Calculated properties

At the r2SCAN+rVV10 level, C7H8N2O3S [No. 2] shows an electron mass (at 3° from a) of 3.2 m_e, an electron mass (at 4° from c) of 26 m_e and an electron mass (at 2° from the normal to the ac plane) of 37 m_e.
At the r2SCAN+U level, Ba1 Cr4 Mn3 O12 [No. 204] shows a volume of 10.3 Å³/atom.
At the PET-OMat-S (machine-learned potential) level, Heusler Zr2TiAl shows an energy of formation of -0.15 eV/atom.
At the PBEsol level, Ag3 Cl6 Rb1 [No. 65] shows a volume of 25.5 Å³/atom.
According to r2SCAN+rVV10, Cl2 H1 Rb3 [No. 164] has a distance to the next valence band of 2.05 eV.
At the r2SCAN level, YPtSi [I41md] shows a calculated band gap of 0.00 eV.
At the r2SCAN, for the best-conducting or the mean polarisation level, W2 Zr1 [No. 227] (remark: above a zero of ε1 at 0.68 eV that is too damped to count) shows an energy of the lowest plasmon for the best-conducting or the mean polarisation of 10.54 eV.
According to r2SCAN, AgNb2F11 [Ibam] has a hydrostatic bulk modulus of 27.5 GPa.